DFT results

Crystal	Space group	Method	Result
KAgCl2	R-3m	DFT-LDA	cell volume (hexagonal axes) 393.8 Å³; number of formula units Z 3
Sc2O2S	#164	r2SCAN meta-GGA	cell volume (Z = 1) 67.55 Å³